crystal  space group  theory  result
Ca2P2Se6  P21/c  DFT (r2SCAN)  isochoric heat capacity (50 K) 88 J/(mol K); isochoric heat capacity (100 K) 158 J/(mol K); isochoric heat capacity (200 K) 209 J/(mol K); isochoric heat capacity (298 K) 228 J/(mol K); isochoric heat capacity (600 K) 243 J/(mol K); isochoric heat capacity (1000 K) 247 J/(mol K)
Zr2Ni4ZnAl  P-3m1  DFT (r2SCAN)  energy above hull 4 meV/atom; cohesive energy 4.91 eV/atom; states at Fermi level 0.71 per eV per atom; unenhanced Sommerfeld coefficient 13.28 mJ/(mol K²); density 7.36 g/cm³
Mg8RuAu2  Immm  DFT (r2SCAN)  energy above hull 58 meV/atom; cohesive energy 2.73 eV/atom; states at Fermi level 0.34 per eV per atom; unenhanced Sommerfeld coefficient 8.8 mJ/(mol K²); density 5.57 g/cm³; formation energy with spin-orbit coupling -0.299 eV/atom
MgPtSi  Pnma  DFT (r2SCAN)  vibrational entropy (50 K) 11.1 J/(mol K); vibrational entropy (100 K) 31.5 J/(mol K); vibrational entropy (200 K) 67.2 J/(mol K); vibrational entropy (298 K) 93.0 J/(mol K); vibrational entropy (600 K) 142.5 J/(mol K); vibrational entropy (1000 K) 180.3 J/(mol K)